DFT results

Calculations on CrLuSe3 [Fddd] with r²SCAN+rVV10 yield a total magnetic moment of 3.0 μB/formula unit.
With AM05, we obtain for AgAuNi2 [Fm-3m] a total magnetic moment of 0.43 μB/formula unit.